{"compound": "Mn2B2Ge", "space_group": "Cmmm", "method": "DFT-PBEsol", "remark": "another spin order may be lower", "total magnetic moment per formula unit [μ_B]": 1.34}
{"compound": "TaRuO4", "space_group": "I41md, no. 109", "method": "DFT-r2SCAN", "remark": "the magnetic order is undecided", "total magnetic moment per formula unit [μ_B]": 1.00}
{"compound": "TmMn2Sn2", "space_group": "I4/mmm", "method": "DFT-r2SCAN", "remark": "another spin order may be lower", "total magnetic moment per formula unit [μ_B]": 9.42}
{"compound": "chalcopyrite SnCdSb2", "method": "DFT-PBEsol", "total magnetic moment per formula unit [μ_B]": 0.00}
{"compound": "TlCu3ZnS3", "space_group": "Pmm2", "method": "DFT-r2SCAN", "total magnetic moment per formula unit [μ_B]": 0.00}
{"compound": "C4N5S3", "space_group": "P21/c, no. 14", "method": "r²SCAN+rVV10", "total magnetic moment per formula unit [μ_B]": 0.00}
{"compound": "RuY2LuGdBr5", "space_group": "P1, no. 1", "method": "r²SCAN+U", "remark": "the magnetic order is undecided", "total magnetic moment per formula unit [μ_B]": 3.5}
{"compound": "Mg2Rh2B", "space_group": "Cmmm", "method": "DFT-r2SCAN", "total magnetic moment per formula unit [μ_B]": 0.00}
{"compound": "Ni2Fe3Ta", "space_group": "Fmm2, no. 42", "method": "BEEF-vdW", "remark": "another spin order may be lower", "total magnetic moment per formula unit [μ_B]": 7.44}
{"compound": "AlNaK2F6", "space_group": "Fm-3m, no. 225", "method": "DFT-PBE", "total magnetic moment per formula unit [μ_B]": 0.00}
{"compound": "Mo4GaS8", "space_group": "F-43m, no. 216", "method": "rev-vdW-DF2", "total magnetic moment per formula unit [μ_B]": 1.00}
{"compound": "MgC2N2", "space_group": "P-43m, no. 215", "method": "DFT-r2SCAN", "total magnetic moment per formula unit [μ_B]": 0.00}
{"compound": "SnW9Ta2", "space_group": "I4/mmm, no. 139", "method": "DFT-r2SCAN", "total magnetic moment per formula unit [μ_B]": 0.00}
{"compound": "BeCsF3", "space_group": "Pnma, no. 62", "method": "HSE06+D3", "total magnetic moment per formula unit [μ_B]": 0.00}
{"compound": "H-LaBO3", "space_group": "P21/m", "method": "r²SCANh", "total magnetic moment per formula unit [μ_B]": 0.00}
{"compound": "Ni7Hf", "space_group": "P-6m2, no. 187", "method": "WC", "remark": "another spin order may be lower", "total magnetic moment per formula unit [μ_B]": 1.08}